DFT results

formula & space group & method & result \\
\hline
wurtzite InAs & P63mc & r²SCAN & cell volume V (4 atoms) 114.0 Å³; volume per atom 28.49 Å³ \\
In$_2$PAs & P$\bar{4}$m2 & LDA & cell volume V 105.8 Å³; number of formula units Z 1 \\
KSn2Br5 & I4/mcm & PET-MAD-S 1.6 (machine-learned potential) & unit cell volume 1039 Å³; number of atoms in the cell 32; volume per atom 32.47 Å³ \\
CsCl-type NiGa & - & PBE & unit cell volume 24.92 Å³; number of formula units Z 1 \\
K$_3$NaSn$_3$Se$_8$ & P4/nbm & r²SCAN+rVV10 & cell volume V 899.7 Å³; number of atoms in the cell 30 \\
Te & R-3 & r²SCANh & unit-cell volume (hexagonal axes, 18 atoms) 687.3 Å³ \\
InNbO$_2$Cl$_2$ & Amm2 & vdW-DF-cx & unit cell volume (12 atoms) 254.8 Å³; volume per atom 21.23 Å³ \\
LaAg2In & Fm-3m & PET-MAD-S 1.6 (machine-learned potential) & unit cell volume (16 atoms) 373.3 Å³ \\